iron(II) oxide (C2/c)
functional: r²SCAN+U
mean αL (1000 K): 12.7 10⁻⁶/K

TiCoNiSi (F-43m)
functional: r²SCAN with spin–orbit coupling
Co orbital magnetic moment (spin quantization axis along [1 −1 1]): 0.032 Bohr magnetons
Ni orbital magnetic moment (spin quantization axis along [1 −1 1]): 0.011 Bohr magnetons
Ni orbital magnetic moment (spin quantization axis along [110]): 0.010 Bohr magnetons

Hf₂Mn₂N (Cmmm)
functional: r²SCAN
bulk modulus K: 121 GPa

Pu₂SeF₄ (R-3m)
functional: HSE06
calculated Eg (direct): 2.30 eV

Fr2Tl3F5 (C2/m)
functional: r²SCAN
distance to the convex hull: 43 meV/atom
density: 7.71 g/cm³
ΔEf with SOC: -2.143 eV/atom

chromium tetrafluoride (P2₁/c)
functional: r²SCAN+U+rVV10
remark: Some of its fitted couplings may be false, so none of these values can be relied on
Curie temperature: 4.3 K
mean-field ordering temperature: 5.4 K
Curie–Weiss temperature: 5.4 K
energy width of the spin-wave spectrum: 2.2 meV
spin-wave exchange stiffness D: 6.0 meV Å²
exchange stiffness A: 0.08 pJ/m
expt.: CrF4 (amorphous): Curie-Weiss temperature = -70 K

Y2GaSi (Pm)
functional: LDA
DOS within ~0.4 eV of EF: 0.659 states/eV per atom

RaIn₂O₄ (P2₁/m)
functional: HSE06
calculated Eg (direct): 3.50 eV
calculated electronic band gap Eg with SOC included: 3.34 eV
calculated direct gap Eg,dir with spin-orbit coupling included: 3.50 eV

UPt₄Au (F-43m)
functional: r²SCAN
magnetic moment per atom: 0.28 Bohr magnetons per atom

HfZr2PtAu2Al3 (Amm2)
functional: r²SCAN
D(EF) with spin-orbit interaction: 0.31 per eV per atom

MoRh3 on CdZnTe2(001)
functional: r²SCAN
interface energy E_int: 0.92 J/m^2

lead zirconate (I4/mcm)
functional: r²SCAN
Pb 6s electron count per atom (filled states): 1.9
Pb 6s-band center vs. VBM (occupied states): -5.93 eV
Pb 6p electron count per atom (filled states): 0.9
Pb 6p-band center vs. VBM (occupied states): -3.20 eV
Zr 4d electron count per atom (filled states): 1.8
Zr 4d-band center vs. VBM (occupied states): -3.41 eV

CaPdCu₂Si (Imm2)
functional: r²SCAN
volume: 16.6 Å³/atom

MnTa₄S₁₀ (R3m)
functional: r²SCAN+rVV10
distance between the nearest manganese and sulfur atoms: 2.35 Å
distance between the nearest tantalum and sulfur atoms: 2.47 Å

InAl₄P₃N₂ (R3m)
functional: PET-OMAD-S (machine-learned potential)
lowest zone-center optical phonon frequency (negative if imaginary): 53.78 1/cm

potassium beryllium phosphate (Pna2₁), K vacancy
functional: r²SCAN with HSE06 band edges
remark: further charges may be stable
FWHM at room temperature of the luminescence from electron capture by a centre of charge 0: 0.89 eV

Ti₂Ru₃As₂ (R3m)
functional: r²SCAN
low-frequency dielectric constant: 52.3

BaGaAl (P4/nmm)
functional: r²SCAN
remark: metallic, and in good metals electrons carry most of the heat
Pugh's ductility index (B/G): 1.18
longitudinal wave velocity: 3.51 km s⁻¹
transverse speed of sound: 2.21 km s⁻¹
vm: 2.43 km s⁻¹
Debye temperature TD: 239 K
minimal lattice thermal conductivity (k_min): 0.48 W/(m K)

P63/mmc SrIn2P2(0001) on P-6m2 InSe(0001)
functional: r²SCAN+rVV10
work of separation: 0.816 J/m^2
shortest interatomic distance across the interface: 3.24 Å
interface dipole Δ: -0.252 eV

SrLaCrTcO₆ (P2₁)
functional: r²SCAN+U
shear modulus: 89 GPa
tensile modulus: 228 GPa

CoRh₃Pt₁₂ (P4/mmm)
functional: r²SCAN
volume: 14.8 Å³/atom

NiCuIn4, (101) film, about 7 Å thick ({111} on the underlying cubic axes), with Sn for the outermost In
functional: HISS
calculated band-gap energy: 0.00 eV

Ca₂AlIn₃O₈ (Pm)
functional: r²SCAN+D4
directionally averaged hole effective mass (harmonic mean): 2.190 m0

CrPt₉In₂ (P4/mmm)
functional: r²SCAN with spin–orbit coupling
orbital moment per Cr atom (M ∥ c): 0.094 Bohr magnetons
Cr orbital magnetic moment (spin quantization axis along [110]): 0.123 Bohr magnetons